First-principles data

Q: What does HSE06+SOC give for holes in RhSbAs (space group P21/c)?
A: The Seebeck coefficient at 900 K (doping 1e+18 per cm³) is 142 μV/K, the Seebeck coefficient at 900 K (doping 1e+19 per cm³) is 377 μV/K, the Seebeck coefficient at 900 K (doping 1e+20 per cm³) is 311 μV/K and the Seebeck coefficient at 900 K (doping 1e+21 per cm³) is 131 μV/K.

Task: estimate the HSE06 result for the complex formed by silicon incorporated on the hafnium sublattice and an oxygen vacancy (Si(Hf)–V(O)) in orthorhombic HfO2 (hafnium dioxide) (space group Pca21).
Answer: binding energy (positive if they attract) (Fermi level at the host's own trapped hole's level) 0.72 eV, binding energy (positive if they attract) (Fermi level at mid-gap) 1.40 eV and binding energy (positive if they attract) (between neutral defects) 0.64 eV

Task: estimate the rSCAN result for trigonal Sc3As2S (space group P-3m1) (+1.2% (0001) biaxial strain).
Answer: calculated band gap 0.00 eV

Q: What does r2SCAN+rVV10 give for orthorhombic CsAgCu2I4 (space group I222)?
A: The field gradient Vzz (Cs) is 2.92 ×10²¹ V/m², the field gradient's asymmetry (Cs) is 0.16, the quadrupole coupling size (Cs) is 0.242 MHz, the highest NQR line (Cs) is 0.052 MHz, the field gradient Vzz (Ag) is -1.48 ×10²¹ V/m² and the field gradient's asymmetry (Ag) is 0.09.

Q: What does PBEsol give for tetragonal Na2BrI (space group P4/mmm)?
A: The volume is 29.5 Å³/atom.

Task: estimate the rev-vdW-DF2 result for monoclinic GeSSe (space group P2) (remark: doubtful: it relaxed to a cell whose proportions differ from the given one's by over 8%).
Answer: volume 24.3 Å³/atom

Q: What does r2SCAN with HSE06 band edges give for fluorine incorporated on the sulfur sublattice (F(S)) in orthorhombic Ca2SiS4 (calcium thiosilicate) (space group Pnma) (8d site (0.17, 0.54, 0.27))?
A: The zero phonon line (hole capture at charge -1) is 2.68 eV, the relaxation energy (hole capture at charge -1) is 1.12 eV, the mean phonon energy (hole capture at charge -1) is 41 meV, the lower bound on the Huang Rhys factor (hole capture at charge -1) is 27.0, the classical barrier to nonradiative capture (hole capture at charge -1) is 0.54 eV and the emission peak if radiative (hole capture at charge -1) is 1.56 eV.

Task: estimate the r2SCAN result for tetragonal MnRh2Pt (space group I-4m2).
Answer: magnetic moment 0.00 μB/atom

Task: estimate the r2SCAN+rVV10 with HSE06 band edges result for tellurium incorporated on the antimony sublattice (Te(Sb)) in monoclinic YSbS3 (space group P21/m) (remark: further charges may be stable).
Answer: transition level above valence band (+1/-1) 0.84 eV and transition level below conduction band (+1/-1) 0.55 eV

Q: What does PBEsol give for InGa2BP4 (space group P-4m2)?
A: The formation energy is -0.15 eV/atom.

Q: What does r2SCAN give for orthorhombic CaBi2O5 (space group Pbca)?
A: The field gradient Vzz (Ca) is -2.11 ×10²¹ V/m², the field gradient's asymmetry (Ca) is 0.58, the quadrupole coupling size (Ca) is 2.08 MHz and the highest NQR line (Ca) is 0.431 MHz.

Task: estimate the r2SCAN result for tetragonal MgFe2B2 (space group I4/mmm) (remark: not the ground state).
Answer: magnetic moment 0.57 μB/atom